Simulation summary

With r2SCAN+rVV10, we obtain for non-crystalline hafnium lanthanum zirconium oxynitride (Hf$_{0.5}$La$_{0.39}$Zr$_{0.11}$O$_{1.475}$N$_{0.22}$) (remark: a learned potential made the glass) a density ρ of 7.77 g/cm³.